{"formula": "orthorhombic MoFe2O6", "sg": "Pbcn", "xc": "r2SCAN+U", "volume of the conventional unit cell (36 atoms) [Å³]": 386.6}
{"formula": "monoclinic Pt8S7O32Se", "sg": "C2", "xc": "HSE06", "volume of the conventional unit cell [Å³]": 1464, "number of formula units Z": 2}
{"formula": "Cr4Tl13Si4", "sg": "Imm2", "xc": "PBE", "volume of the conventional unit cell (42 atoms) [Å³]": 1044}
{"formula": "rhombohedral Ti3Mg2N5", "sg": "R-3m", "xc": "r2SCAN", "volume of the conventional unit cell (hexagonal axes) [Å³]": 291.0, "number of formula units Z": 3}
{"formula": "orthorhombic W2Ti2CN3", "sg": "Pmm2", "xc": "PET-OMAD-S (machine-learned potential)", "volume of the conventional unit cell [Å³]": 79.63, "number of atoms in the cell": 8, "volume per atom [Å³]": 9.953}
{"formula": "tetragonal PdTi2Zr", "sg": "P4/mmm", "xc": "PBEsol", "volume of the conventional unit cell [Å³]": 68.58, "number of atoms in the cell": 4, "volume per atom [Å³]": 17.15}
{"formula": "orthorhombic Cd3Hg3Se2Te4", "sg": "Pmm2", "xc": "Stillinger-Weber (force field)", "volume of the conventional unit cell (12 atoms) [Å³]": 380.7}
{"formula": "rhombohedral Al4GaAsSb4", "sg": "R3m", "xc": "PET-MAD-S 1.6 (machine-learned potential)", "volume of the conventional unit cell (hexagonal axes, 30 atoms) [Å³]": 846.5}
{"formula": "MAX-phase GaTa2C", "xc": "PET-OMat-S (machine-learned potential)", "volume of the conventional unit cell [Å³]": 115.7, "number of formula units Z": 2}
{"formula": "Ti2Te5S", "sg": "Pm", "xc": "HSE06+D3(BJ)", "volume of the conventional unit cell [Å³]": 188.1, "number of formula units Z": 1}
{"formula": "orthorhombic NiCu3Ru2W2", "sg": "Fmmm", "xc": "r2SCAN", "volume of the conventional unit cell [Å³]": 416.3, "number of formula units Z": 4}
{"formula": "rhombohedral FeLa2LiO6", "sg": "R-3", "xc": "r2SCAN+U", "volume of the conventional unit cell (hexagonal axes, Z = 3) [Å³]": 338.4}
{"formula": "LaRuGe2", "sg": "R-3m", "xc": "r2SCAN", "volume of the conventional unit cell (hexagonal axes, Z = 3) [Å³]": 245.7}
{"formula": "RuPt5", "sg": "P4/mmm", "xc": "PET-OMAD-S (machine-learned potential)", "volume of the conventional unit cell [Å³]": 88.21, "number of atoms in the cell": 6}
{"formula": "ZnCdN12", "sg": "P1", "xc": "PET-MAD-S 1.6 (machine-learned potential)", "volume of the conventional unit cell [Å³]": 213.3, "number of formula units Z": 1}
{"formula": "orthorhombic AuLiSr2P2", "sg": "Pmm2", "xc": "r2SCAN", "volume of the conventional unit cell (Z = 2) [Å³]": 274.5, "volume per atom [Å³]": 22.87}
{"formula": "rock salt PbSe", "xc": "r2SCAN", "volume of the conventional unit cell (Z = 4) [Å³]": 235.8}
{"formula": "AlB2-type LuB2", "sg": "P6/mmm", "xc": "PET-OMat (a learned potential that was trained on PBE), at its own relaxed structure and not DFT's", "volume of the conventional unit cell [Å³]": 33.81, "number of formula units Z": 1}
{"formula": "orthorhombic SnGa4SiO10", "sg": "Amm2", "xc": "PBEsol", "volume of the conventional unit cell [Å³]": 351.7, "number of formula units Z": 2}
{"formula": "tetragonal Pd6Y2B", "sg": "P4/mmm", "xc": "r2SCAN", "volume of the conventional unit cell [Å³]": 146.7, "number of atoms in the cell": 9, "volume per atom [Å³]": 16.30}
{"formula": "B2 CsBr", "xc": "PBEsol", "volume of the conventional unit cell (2 atoms) [Å³]": 76.18}
{"formula": "cubic Ru2W", "sg": "Fd-3m", "xc": "PBE", "volume of the conventional unit cell (24 atoms) [Å³]": 358.2}
{"formula": "tetragonal GaPt4Ti5", "sg": "P4/mmm", "xc": "r2SCAN", "volume of the conventional unit cell [Å³]": 154.5, "number of formula units Z": 1}
{"formula": "triclinic SnBaK2O4", "sg": "P-1", "xc": "PBE+D3(BJ)", "volume of the conventional unit cell (Z = 1) [Å³]": 139.3}